Ca1 Cd1 Pd1 [Pnma, No. 62], (100) face, 10.8 Å thick by HSE06 → calculated band gap 0.0 eV
Bi2 Mo1 Np1 O8 [C2/m, No. 12] by r2SCAN+U → calculated band gap 1.0 eV
Ga1 Mn4 V1 [C2/m, No. 12] by r2SCAN → calculated band gap 0.0 eV
LiAlS2 [I-42d] by HSE06 → calculated band gap 4.6 eV
L12 Fe<sub>3</sub>Ge by r2SCAN → calculated band gap 0.0 eV
Ba2CuGe [R3m] by r2SCAN+rVV10 → calculated band gap 0.0 eV
F6 Fr2 Th1 [P-62m, No. 189] by HSE06 → calculated band gap 8.1 eV
Au1 Si1 Y1 [Pnma, No. 62], (001) face, 15.4 Å thick by r2SCAN → calculated band gap 0.0 eV
H1 S1 Sm1 [P-6m2, No. 187] by r2SCAN (remark: 4f levels left out) → calculated band gap 2.2 eV
Ir1 Rb1 Te2 [R-3m, No. 166] by HSE06 → calculated band gap 1.6 eV
F4 S3 Se1 Zn4 [P1, No. 1] by WC → calculated band gap 1.9 eV
Al5 Co6 Ge1 [Cmmm, No. 65], (010) face, 6.0 Å thick by HSE06 → calculated band gap 0.0 eV